First-principles data

| formula | space group | case | functional | electronic specific-heat coefficient γ [mJ/(mol K²)] | experiment |
|---|---|---|---|---|---|
| NaNiO2 | P21/c | +3% shear strain between [100] and [010] | PBEsol+DMFT | 39.668 | - |
| Ag<sub>2</sub>CuNi<sub>9</sub> | C2/m | - | PBEsol+DMFT | 276.7 | - |
| CuSrLiCl<sub>6</sub> | P312 | - | PBEsol+DMFT | 62.757 | - |
| Mn3Co | P-6m2 | - | PBEsol+DMFT | 15.884 | - |
| Ga<sub>5</sub>NiIr<sub>6</sub> | - | (001) surface slab, ~13 Å slab cut parallel to {110} of the cubic parent structure, with Al occupying the outermost Ga sites | PBEsol+DMFT | 21.28 | - |
| FeMnSi<sub>4</sub> | P4/mmm | - | PBEsol+DMFT | 19.878 | - |
| Ti3VSi2N2 | P-3m1 | - | PBEsol+DMFT | 11.200 | - |
| CsCl-type AuTi | - | external pressure of 5 GPa | PBEsol+DMFT | 12.934 | - |
| Co<sub>6</sub>Hf<sub>2</sub>B | Fm-3m | (111) surface plane, film 8.6 angstroms in thickness | PBEsol+DMFT | 37.764 | - |
| Ni<sub>4</sub>N<sub>3</sub> | I4/mmm | - | PBEsol+DMFT | 14.287 | - |
| NiPtGeSi | Pmn2<sub>1</sub> | - | PBEsol+DMFT | 3.136 | - |
| PdAgO2 | P63/mmc | - | PBEsol+DMFT | 22.384 | - |
| orthorhombic TiGdO<sub>3</sub> | - | (001) surface plane, film 8.0 angstroms in thickness | PBEsol+DMFT | 18.305 | - |
| SnMoS<sub>2</sub>Se<sub>2</sub> | R3m | external pressure of 3 GPa | PBEsol+DMFT | 2.472 | - |
| MgNi<sub>5</sub>As | P4/mmm | - | PBEsol+DMFT | 19.558 | - |
| Ni<sub>2</sub>HfSi<sub>2</sub> | I4/mmm | uniaxial strain ε = -1% along [001] | PBEsol+DMFT | 5.645 | - |
| TiZrSi | - | (001) surface slab, slab thickness of about 7 Å, indexed in the ordered cell, Zr atoms nearest the surface replaced with Hf | PBEsol+DMFT | 7.623 | - |
| CsCl-type CoSi | Pm-3m | +0.8% uniaxial strain along [001] | PBEsol+DMFT | 6.888 | unstrained CoSi (P213): Sommerfeld coefficient = 1.3 mJ/(mol K²) |
| Fe2Pt5Zn | I4/mmm | on the lattice of Fe2Ni5Zn | PBEsol+DMFT | 41.472 | - |
| Pt<sub>3</sub>PdIr<sub>4</sub> | I4/mmm | - | PBEsol+DMFT | 24.224 | - |
| NiCo<sub>7</sub>Pt<sub>2</sub> | P3m1 | external pressure of 20 GPa | PBEsol+DMFT | 143.3 | - |
| TiTa2C2 | Immm | on the lattice of HfTa2C2 | PBEsol+DMFT | 4.420 | - |
| Al<sub>2</sub>Ru<sub>3</sub>Si | Cmmm | (100) in-plane biaxial strain of +3% | PBEsol+DMFT | 9.972 | - |
| SnTiS<sub>2</sub>Te<sub>2</sub> | P3m1 | - | PBEsol+DMFT | 3.906 | - |
| Pd<sub>2</sub>HfP<sub>2</sub> | P-3m1 | (11-20) surface plane, film 3.9 angstroms in thickness | PBEsol+DMFT | 5.790 | - |
| BiNi<sub>2</sub>In<sub>4</sub>Ag<sub>2</sub>Sb<sub>3</sub> | C2 | - | PBEsol+DMFT | 13.73 | - |
| Au<sub>2</sub>Ni | Cmmm | Cmmm-ordered | PBEsol+DMFT | 11.373 | - |
| Zn<sub>2</sub>RuZr<sub>3</sub> | P4/mmm | - | PBEsol+DMFT | 5.298 | - |
| Zn<sub>6</sub>TaTi<sub>2</sub> | P6/mmm | (10-10) surface plane, film 18.9 angstroms in thickness | PBEsol+DMFT | 30.825 | - |
| AgRhCa<sub>2</sub>N | P4/mmm | - | PBEsol+DMFT | 4.970 | - |
| FeTa<sub>3</sub> | P4/mmm | - | PBEsol+DMFT | 9.080 | - |
| NiAuS<sub>2</sub> | C2/c | - | PBEsol+DMFT | 6.952 | - |